First-principles data

We ran r²SCAN on HfZr3S6 (space group C2/m) and found that its unit cell volume is 406.2 Å³, its number of formula units Z is 2 and its volume per atom is 20.31 Å³. We ran r²SCAN on Ca8BiSb3O2 (space group Amm2) and found that its unit cell volume (28 atoms) is 726.2 Å³. We ran PBEsol on SrRuS3 (space group Imma) and found that its unit cell volume (20 atoms) is 394.4 Å³. We ran PBE on SrFeNSe2 (space group P4/mmm) and found that its unit cell volume (5 atoms) is 95.87 Å³. We ran r2SCAN+U on TiNbO4 (space group P21) and found that its unit cell volume (12 atoms) is 126.0 Å³. When Fe3GaAs (space group P-6m2) is calculated with r²SCAN, the unit cell volume is 69.85 Å³ and the number of formula units Z is 1. When Bi3In5S12 (space group C2/m) is calculated with r²SCAN, the unit cell volume (80 atoms) is 1882 Å³. We ran r²SCAN on TiMo5 (space group Cmmm) and found that its unit cell volume is 187.1 Å³ and its number of formula units Z is 2. When Zr3TiTe20 (space group Amm2) is calculated with r2SCAN+rVV10, the unit cell volume is 1608 Å³ and the number of formula units Z is 2. We ran HSE06+D3 on BiSF (space group R3m) and found that its unit cell volume (hexagonal axes, 9 atoms) is 187.1 Å³. When Mg4SeTe3 (space group P-4m2) is calculated with PBE, the unit cell volume is 259.0 Å³, the number of formula units Z is 1 and the volume per atom is 32.37 Å³. We ran PBEsol+D3 on Na2BaSrAs2 (space group P-4m2) and found that its unit cell volume is 190.0 Å³ and its number of formula units Z is 1.